First-principles data

At the r2SCAN meta-GGA level, Mg4RuPtGe2 (space group P-6m2) shows an average QTAIM atomic volume of Mg of 6.6 Å³, an average QTAIM atomic volume of Ru of 35.4 Å³, an average QTAIM atomic volume of Pt of 34.4 Å³ and an average QTAIM atomic volume of Ge of 22.2 Å³.